First-principles data

[r2SCAN meta-GGA] ordered GaAs0.5Sb0.5 in No. 25: volume of the conventional unit cell (12 atoms) = 308.3 Å³, volume per atom = 25.69 Å³
[PET-OMat-S (machine-learned potential)] Ti4PtAg in P4/mmm: volume of the conventional unit cell (6 atoms) = 101.2 Å³
[DFT (PBEsol)] Zr2CN in No. 156: volume of the conventional unit cell = 147.4 Å³, number of formula units Z = 3, volume per atom = 12.28 Å³
[PET-OMat-S (machine-learned potential)] NbAlCo2 in No. 38: volume of the conventional unit cell (Z = 4) = 212.6 Å³, volume per atom = 13.29 Å³
[SevenNet-0 (machine-learned potential)] rutile VO2 in P42/mnm: volume of the conventional unit cell = 62.14 Å³, number of formula units Z = 2, volume per atom = 10.36 Å³
[r2SCAN+rVV10] Mg(CH5N3)6(BH4)2 in No. 148: volume of the conventional unit cell (hexagonal axes, 195 atoms) = 1595 Å³, volume per atom = 8.180 Å³
[DFT (PBEsol)] Pd2SiGe in Pmc21: volume of the conventional unit cell = 121.7 Å³, number of formula units Z = 2
[SevenNet-l3i5 (machine-learned potential)] Zn2PSe4 in No. 121: volume of the conventional unit cell = 344.3 Å³, number of atoms in the cell = 14
[r2SCAN meta-GGA] LaNiPtSb2 in P4/nmm: volume of the conventional unit cell (10 atoms) = 214.5 Å³
[SevenNet-l3i5 (machine-learned potential)] La2Rh2Ga in Cmce (remark: doubtful: it relaxed to a cell whose proportions differ from the given one's by over 8%): volume of the conventional unit cell = 445.0 Å³, number of formula units Z = 4
[DFT (PBEsol)] In5GaAl3Sb3As6 in P31m: volume of the conventional unit cell = 499.7 Å³, number of formula units Z = 1
[r2SCANh] zinc silicate-III in No. 62: volume of the conventional unit cell (28 atoms) = 345.2 Å³
[DFT (PBEsol)] NaAgB2Se4 in No. 97: volume of the conventional unit cell (Z = 2) = 290.0 Å³, volume per atom = 18.13 Å³
[PBE+D3(BJ)] t-selenium: volume of the conventional unit cell (3 atoms) = 73.30 Å³
[HSE06+D3] AlCl3 (aluminum chloride) in No. 148: volume of the conventional unit cell (hexagonal axes, Z = 6) = 553.4 Å³, volume per atom = 23.06 Å³
[r2SCAN meta-GGA] LaRhSi3 in No. 107: volume of the conventional unit cell = 180.0 Å³, number of formula units Z = 2
[r2SCAN meta-GGA] Ag2FeInO4 in No. 12: volume of the conventional unit cell (16 atoms) = 217.1 Å³, volume per atom = 13.57 Å³
[vdW-DF] MoPt3 in No. 47: volume of the conventional unit cell = 64.55 Å³, number of atoms in the cell = 4
[r2SCAN meta-GGA] AuPd in No. 59: volume of the conventional unit cell = 64.80 Å³, number of formula units Z = 2, volume per atom = 16.20 Å³
[r2SCAN+rVV10] CsSc2Zr5N8 in No. 187: volume of the conventional unit cell (16 atoms) = 209.3 Å³, volume per atom = 13.08 Å³
[DFT-LDA] ZrTaAlC in No. 186: volume of the conventional unit cell = 120.7 Å³, number of formula units Z = 2, volume per atom = 15.09 Å³
[r2SCAN+rVV10] Y4CoGa3W4O24 in No. 1: volume of the conventional unit cell (Z = 1) = 403.2 Å³
[PET-OMat-S (machine-learned potential)] Gd3Pd3Cd2Sn in No. 38: volume of the conventional unit cell = 407.8 Å³, number of atoms in the cell = 18
[r2SCAN meta-GGA] NaLiTlMgSbSe4 in No. 160: volume of the conventional unit cell (hexagonal axes) = 694.4 Å³, number of atoms in the cell = 27, volume per atom = 25.72 Å³